Calculations on a C14 Laves phase TiFe$_{2}$(0001) slab (terminated by a half-occupied layer of Fe, with Ti beneath) with r2SCAN yield a surface energy per unit area of 2.8 J m⁻².
With r2SCAN, we obtain for a rhombohedral diindium trioxide(0001) slab a surface energy per unit area of 1.4 J m⁻².
Calculations on a ScZr$_{2}$Rh$_{4}$Zn(11$\bar{2}$0) slab (R$\bar{3}$m, rhombohedral) (6.7 Å thin film) with HSE06 (remark: doubtful: it includes the strain energy of another functional's geometry) yield a surface energy per unit area of 1.8 J m⁻².
Calculations on the (221) surface of Mo3B2 (P4/mbm) with r2SCAN yield a surface energy per unit area of 3.1 J m⁻².
With r2SCAN, we obtain for the (011) surface of Y6Bi17CoO36 (P1) a surface energy per unit area of 0.5 J m⁻².
With r2SCAN, we obtain for a Cr$_{9}$Ga$_{2}$Si(102) slab (P4$_{2}$/mmc, tetragonal) a surface energy per unit area of 2.0 J m⁻².
Calculations on a LaCu$_{2}$Zn$_{4}$(101) slab (I4/mmm, tetragonal) (4.0 Å thin film) with HSE06 (remark: doubtful: it includes the strain energy of another functional's geometry) yield a surface energy per unit area of 1.2 J m⁻².
With HSE06, we obtain for a PdNi$_{4}$Cu$_{4}$(001) slab (I4/mmm, tetragonal) (5.3 Å thin film) (remark: doubtful: it includes the strain energy of another functional's geometry) a surface energy per unit area of 1.1 J m⁻².
Calculations on the (101) surface of Sr3Au2Sn (P4/mmm) (3.6 Å film) with r2SCAN yield a surface energy per unit area of 0.8 J m⁻².
Calculations on a CrTi$_{2}$MoN$_{4}$(11$\bar{2}$0) slab (P3m1, trigonal) (7.0 Å thin film) with LDA (remark: doubtful: it includes the strain energy of another functional's geometry) yield a surface energy per unit area of 2.8 J m⁻².
With r2SCAN, we obtain for the (116) surface of chalcopyrite ZnGeP2 (I-42d) a surface energy per unit area of 1.0 J m⁻².
Calculations on a Cu$_{2}$GeSe$_{2}$S(100) slab (Cmc2$_{1}$, orthorhombic) with r2SCAN+rVV10 yield a surface energy per unit area of 0.3 J m⁻².